Calculated properties

At the r²SCAN level, hexagonal TaNiGa (P63/mmc, No. 194) shows a cell volume per atom of 14.1 Å³/atom. At the r²SCAN level, tetragonal ZrRh2Cu (P4/mmm, No. 123) shows a Zr 4d PDOS per atom integrated over occupied states of 3.0, an occupied Zr 4d band center relative to the Fermi level of -2.91 eV, a Rh 4d PDOS per atom integrated over occupied states of 8.4, an occupied Rh 4d band center relative to the Fermi level of -2.34 eV, a Cu 3d PDOS per atom integrated over occupied states of 9.7 and an occupied Cu 3d band center relative to the Fermi level of -2.64 eV. According to r2SCAN + spin-orbit coupling, tetragonal CaFeRhGe2 (I-4m2, No. 119) has a MAE density of 0.24 MJ/m³ and a magnetocrystalline anisotropy energy of 0.13 meV per magnetic atom. According to r²SCAN, trigonal MgRh3Al2 (P-3m1, No. 164) has an unscreened Drude plasma energy of 5.11 eV, a minimum unscreened plasma energy over polarizations of 4.63 eV, a lowest-energy plasmon of 19.39 eV, a negative of the ratio of the real to the imaginary part of the permittivity at 633 nm of 0.14, a solar-weighted absorptance of an optically thick sample of 42 % and a visible transmittance T_vis at a film thickness of 10 nm of 29 %.